Computed values

Q: What does r²SCAN+U give for Ca3Mn2W2O12 [P1]?
A: The stiffness matrix element C45 is -10.3 GPa, the stiffness matrix element C46 is 0.5 GPa and the stiffness matrix element C56 is 3.5 GPa.

Task: estimate the r²SCAN with HSE06 band edges result for Sb_Bi in Ag2BiSbSe4 [Imma, no. 74] (at the chemical potential limit most favorable to the defect).
Answer: E_f(q = +2, EF = E_VBM) 0.59 eV, E_f(q = +1, EF = E_VBM) 0.34 eV and E_f(q = 0, EF = E_VBM) 0.10 eV

Task: estimate the DFT-r2SCAN result for Sc2RuCo [Fm-3m, no. 225].
Answer: volume 16 Å³/atom

Q: What does DFT-HSE06 give for Sn2Nb2O7 [Pbcn, no. 60]?
A: The volume is 15 Å³/atom.

Task: estimate the r²SCAN+rVV10 with HSE06 band edges result for interstitial Sb in InAlSb2 [R3m].
Answer: PL FWHM (300 K, electron capture, initial charge 0) 0.19 eV

Q: What does r²SCAN+rVV10 give for NaPu3Br8 [R-3m]?
A: The exfoliation energy per unit area is 11.0 meV/Å², the exfoliation energy per atom is 61 meV per atom, the monolayer DOS at EF is 0.54 per eV per atom and the monolayer work function is 3.93 eV.

Task: estimate the r²SCAN+rVV10 result for UHSeBr [R3m, no. 160].
Answer: volume 22 Å³/atom

Q: What does DFT-HSE06 give for V_Mo in molybdenite (moly disulfide) [P63/mmc, no. 194]?
A: The net spin moment at charge -1 is 1 Bohr magnetons.

Task: estimate the DFT-r2SCAN result for Sc6Pd5 [Immm, no. 71].
Answer: volume 19 Å³/atom

Experimentally, unstrained TlCl (Pm-3m) has a zone-centre TO phonon of 63 cm⁻¹ (infrared reflectivity oscillator fit).
Q: What does MS2 give for B1 thallium monochloride ((110) in-plane biaxial strain of +2%) (remark: without LO-TO splitting)?
A: The highest Γ-point phonon frequency is 74 cm-1.

Q: What does r²SCAN+rVV10 give for C10H16Cl4CoN6O2 [C2/c, no. 15]?
A: The energy above the hull (EAH) is 146 meV per atom, the cohesive energy is 4.50 eV atom⁻¹ and the D_calc is 1.85 g/cm3.

Q: What does DFT-r2SCAN give for Cd2ZnS3 [Imm2, no. 44]?
A: The first moment of the normalized cadmium partial phonon density of states is 100 cm-1, the first moment of the normalized zinc partial phonon density of states is 143 cm-1 and the first moment of the normalized sulfur partial phonon density of states is 256 cm-1.